First-principles data

Task: estimate the HSE06 result for ZrTaV4 (F-43m).
Answer: lowest zone-center optical phonon frequency (negative if imaginary) 114.7 1/cm

Task: estimate the r²SCAN result for Ba2IrPtGe (P4/nmm).
Answer: bare intraband plasma frequency ħω_p 2.23 eV, lowest unscreened intraband plasma energy over electric-field directions 1.16 eV, lowest bulk plasmon energy 11.60 eV, solar absorptance at zero transmittance 60 %, VLT (10 nm film) 40 % and bandwidth of hyperbolic dispersion 0.00 eV